DFT results

compound, symmetry, experiment, functional, result
ZrO2, #61, "ZrO2 (phase not stated): refractive index = 2.2 (mean index), refractive index = 2.2 (at 633 nm)", r²SCAN shifted to the HSE06 gap, refractive index along the a axis at 589 nm 2.05; index of refraction for b-polarized light (589 nm) 2.08; index of refraction along c at a wavelength of 589 nm 2.06
CsK2UF6, #146, -, r²SCAN+U shifted to the HSE06 gap, refractive index at 589 nm (E ⊥ c) 1.52; index of refraction along c at a wavelength of 589 nm 1.50